Simulation summary

Calculations on monoclinic Fe2TaAs3 [P2_1/m] with r2SCAN+rVV10 yield a unit cell volume of 368.9 Å³, a number of formula units Z of 4 and a volume per atom of 15.37 Å³. Calculations on tetragonal NiAu2ScB [P4/mmm] with LDA yield a volume of the conventional unit cell of 72.36 Å³ and a number of atoms in the cell of 5. With r2SCAN+U, we obtain for tetragonal Zr2Fe2Ca3SiO12 [I4_1/acd] a cell volume (160 atoms) of 2013 Å³. With r2SCAN, we obtain for Be2C [Fm-3m] a cell volume V of 80.64 Å³ and a number of atoms in the cell of 12. Calculations on 3R-InSe with PBEsol+D3 yield a unit-cell volume (hexagonal axes) of 341.9 Å³ and a number of atoms in the cell of 12. Calculations on tetragonal AgKCl2 [P4/mmm] with r2SCAN+rVV10 yield a unit cell volume of 102.6 Å³ and a number of formula units Z of 1. With r2SCAN, we obtain for tetragonal PtCrZr2 [P4/mmm] a unit cell volume of 71.28 Å³ and a number of atoms in the cell of 4. Calculations on triclinic Sn2Hg3Cs2S8 [P-1] with HSE06 yield a volume of the unit cell of 481.0 Å³ and a number of formula units Z of 1. Calculations on hcp Tm [P63/mmc] with vdW-DF3-opt2 yield a unit cell volume (2 atoms) of 58.06 Å³. With r2SCAN, we obtain for trigonal Cu2ScLaSi2 [P-3m1] a cell volume of 110.2 Å³ and a number of atoms in the cell of 6. With PBEsol, we obtain for orthorhombic InZr5 [Cmmm] a cell volume V (12 atoms) of 262.6 Å³. With HSE06, we obtain for hexagonal MoWN2 [P-6m2] a conventional cell volume of 39.87 Å³ and a number of formula units Z of 1. With r2SCAN, we obtain for monoclinic MnCaBa2Se4 [P2_1/m] a volume of the unit cell of 2371 Å³ and a number of formula units Z of 10. With MACE-MPA-0 (machine-learned potential), we obtain for YScSbAsO8 [I-4m2] a unit cell volume (Z = 2) of 324.9 Å³. With PBEsol, we obtain for tetragonal Sn2YMg [I4/mmm] a cell volume V (Z = 2) of 190.7 Å³ and a volume per atom of 23.84 Å³. With PBE, we obtain for TiRuO3 [R3c] a volume of the conventional unit cell (hexagonal axes, 30 atoms) of 311.7 Å³. Calculations on tetragonal Al5GaAs6 [P-4m2] with GFN1-xTB (tight binding) yield a cell volume of 264.7 Å³ and a number of atoms in the cell of 12. Calculations on Ag3Cu3Al2 [R-3m] with r2SCAN yield a unit-cell volume (hexagonal axes) of 345.2 Å³, a number of atoms in the cell of 24 and a volume per atom of 14.38 Å³. Calculations on Sr2Al2Sn3 [C2/m] with SevenNet-l3i5 (machine-learned potential) yield a volume of the unit cell (Z = 2) of 393.8 Å³. With r2SCAN, we obtain for rhombohedral AlCu7 [R-3m] a unit cell volume (hexagonal axes, Z = 3) of 285.4 Å³ and a volume per atom of 11.89 Å³. Calculations on monoclinic C12H22Si2 [P2_1/c] with r2SCAN+rVV10 yield a cell volume (72 atoms) of 671.0 Å³. With LDA, we obtain for cubic AlCo3 [Fm-3m] a unit cell volume of 169.4 Å³, a number of atoms in the cell of 16 and a volume per atom of 10.59 Å³. With CHGNet 0.3.0 (machine-learned potential), we obtain for monoclinic FeV [P2_1/m] (remark: not the ground state) a volume of the unit cell of 48.27 Å³, a number of formula units Z of 2 and a volume per atom of 12.07 Å³. Calculations on tetragonal AlInSc3N5 [I4mm] with PET-MAD-S 1.6 (machine-learned potential) yield a unit cell volume of 221.6 Å³, a number of formula units Z of 2 and a volume per atom of 11.08 Å³.